Calculations on RuFe2Pd (P4/mmm) with DFT (PBEsol) (remark: doubtful) yield a magnetic moment of 0.00 μB/formula unit.
Calculations on Ta$_{6}$NbW$_{3}$ (P2$_{1}$/m) with DFT (r2SCAN) yield a magnetic moment of 0.00 μB/formula unit.
Calculations on Hf$_{17}$Pd$_{17}$Sn$_{16}$H$_{4}$ (I-4) with DFT (r2SCAN) yield a magnetic moment of 0.00 μB/formula unit.
With DFT (PBE), we obtain for GdAu$_{6}$Si$_{2}$ (I4/mmm) a magnetic moment of 0.00 μB/formula unit.